r²SCAN+rVV10 predicts that La8Ge3PTe4 (R-3m) has a volume-normalised absorption cross-section of a small spherical particle in water over 400–700 nm of 12 μm²/μm³ and a volume-normalised absorption cross-section of a small spherical particle in water over 700–1350 nm of 5.9 μm²/μm³. r²SCAN+rVV10 predicts that Zn2PaBr8 (C2/m) has an energy above the convex hull of 62 meV per atom, a cohesive energy of 3.26 eV per atom, a D_calc of 4.18 g cm⁻³ and a spin-orbit-corrected formation energy per atom of -1.253 eV per atom.